Calculated properties

When CaLaAg4Si4 (P4/mmm) is calculated with r²SCAN, the calculated band gap is 0.0 eV.